At the r²SCAN level, Ni6MnV [P4/mmm] shows a net magnetic moment μ of 0.65 Bohr magnetons per atom. According to r2SCAN+rVV10, Ta8InTe [P42/m] has a net magnetic moment μ of 0.00 Bohr magnetons per atom.